## Ag2HgSiTe3Se (Cm)
r2SCAN+rVV10 results
magnetic moment: 0.00 μB/formula unit

## CeRuPO (P4/nmm)
GGA-PBE results
magnetic moment: 1.01 μB/formula unit